Calculated properties

DFT-LDA run on LiNbOsGe (F-43m, cubic) (remark: without LO-TO splitting) finished: highest optical phonon frequency at Γ = 427 cm⁻¹
r2SCAN meta-GGA run on CoSi2 on Si(001), with segregated Y finished: energy per unit interface area = 0.77 J m⁻²
r2SCAN+U run on MgVO3 (Cmcm), (111) surface, ending in O over O and MgV, from the bulk band edges finished: surface IP = 5.11 eV
r2SCAN+rVV10 run on Au (111)/rutile-structured GeO2 (100) (remark: this method failed a lab check: a work of adhesion's change between two substrates) finished: interfacial work of separation = 0.490 J m⁻², min(W_sep, 2γ_metal) = 0.490 J m⁻², wetting angle = 127 degrees
r2SCAN meta-GGA run on Y2Co2SnC (Immm, orthorhombic) finished: distance between the nearest cobalt and carbon atoms = 1.72 Å, distance between the nearest cobalt and tin atoms = 2.49 Å, distance between the nearest yttrium and carbon atoms = 2.63 Å
r2SCAN+U run on PtTi2O6 (P4_2/mnm, tetragonal) finished: V/N = 10.6 Å^3/atom
r2SCAN+U run on Mg10FeO11 (P-1, triclinic) finished: me* at 10° from [10−1] = 6.5 m0, me* at 7° from [101] = 11 m0, electron effective mass at 5° from the normal to the ac plane = 26 m0
r2SCAN meta-GGA run on TiCoPdZn (P4mm) finished: average interband ε₂ between 800 and 2500 nm = 22
r2SCAN+rVV10 with HSE06 band edges run on tetragonal ZnSnAs2 (100) deposited on tetragonal CdSnAs2 (100), coincidence cell 2 (remark: not checked against measurements) finished: ΔEc (ZnSnAs2 relative to CdSnAs2) = 0.45 eV
HSE06 hybrid DFT run on Cu2NiMn3(PO4)6 (P1, triclinic) finished: computed direct gap Eg^dir = 1.91 eV
r2SCAN meta-GGA run on Ca5Pd6Ag (Immm, orthorhombic) finished: unscreened plasma frequency = 4.49 eV, √⟨v_F²⟩ = 6.26 ×10⁵ m/s, figure of merit ρ0λ = 16.3 ×10⁻¹⁶ Ω m², ħω_p,min = 4.27 eV, ωp,max = 4.61 eV, electrical resistivity times electron mean free path (ρ·λ) for transport along the best axis = 14.7 ×10⁻¹⁶ Ω m²
r2SCAN meta-GGA run on FeRh4Ir (Pmmm) finished: Bader partial charge averaged over Fe sites = 0.66 e, Bader partial charge averaged over Rh sites = -0.13 e, Bader partial charge averaged over Ir sites = -0.14 e
r2SCAN meta-GGA run on BaPt5Ga2 (Immm, orthorhombic) finished: principal component of the electric field gradient at the barium site = -6.22 ×10²¹ V/m², asymmetry parameter η of the Ba EFG tensor = 0.90, size of the Ba NMR quadrupolar coupling CQ = 35.5 MHz, highest nuclear quadrupole resonance frequency of barium = 20.0 MHz, principal component of the electric field gradient at the gallium site = 5.83 ×10²¹ V/m², asymmetry parameter η of the Ga EFG tensor = 1
r2SCAN meta-GGA run on Mn5Ga2B2 (001) surface (Cmce, orthorhombic), terminated by a half layer of MnGa2 over B finished: E_vac − EF = 4.20 eV
r2SCAN meta-GGA run on TiRu5Al4 (P4/mmm, tetragonal) finished: V/N = 13.5 Å^3/atom
r2SCAN meta-GGA run on YRuB2 (Pnma, orthorhombic) finished: principal component of the electric field gradient at the yttrium site = 4.09 ×10²¹ V/m², asymmetry parameter η of the Y EFG tensor = 0.46, principal component of the electric field gradient at the ruthenium site = 6.13 ×10²¹ V/m², asymmetry parameter η of the Ru EFG tensor = 0.85, size of the Ru NMR quadrupolar coupling CQ = 68.2 MHz, highest nuclear quadrupole resonance frequency of ruthenium = 18.5 MHz
r2SCAN+rVV10 run on Zn3TeSe2 (Cc, monoclinic) finished: V/N = 24.2 Å^3/atom
HSE06 hybrid DFT run on monoclinic ZrO2, O 1s core level finished: EB referred to the valence-band maximum (VBM) = 526.51 eV
r2SCAN meta-GGA run on K2BaHgF6 (P2_1/c, monoclinic) finished: occupation n_2p per F atom = 5.8, fluorine 2p band centre (filled states only, valence band top at zero) = -1.82 eV
r2SCAN+rVV10 run on Sc2BiTe (Pbcm, orthorhombic) finished: 44 component of the elastic stiffness tensor in Voigt notation = 61.3 GPa, 55 component of the elastic stiffness tensor in Voigt notation = 60.7 GPa, 66 component of the elastic stiffness tensor in Voigt notation = 31.3 GPa
r2SCAN with spin–orbit coupling run on BaLaAuO3 (Cmcm), holes finished: maximum PF/τ at 300 K = 14 ×10¹⁰ W/(m K² s), maximum PF/τ at 600 K = 20 ×10¹⁰ W/(m K² s), maximum PF/τ at 900 K = 21 ×10¹⁰ W/(m K² s)
r2SCAN+rVV10 run on Ta2Se (P4/nmm, tetragonal), neutral tantalum vacancy, Wyckoff 2c, x = 0.25, y = 0.25, z = 0.76, tantalum-rich finished: defect formation energy (no ionic relaxation) = 1.07 eV, change in total magnetization = 0.0 μB
r2SCAN shifted to the HSE06 gap run on K4(O2)F6 (P-1, triclinic) finished: computed onset energy in excess of the band gap Eg = 0.05 eV, threshold energy for direct absorption of 10 per micrometer = 1.57 eV, coefficient of direct absorption for 589 nm light = 1.2 per μm, ideal solar cell efficiency for a 0.5 μm thick absorber with direct absorption only = 25.2 %
r2SCAN meta-GGA run on LaMg4Ru (Pmma, orthorhombic) finished: V/N = 23.4 Å^3/atom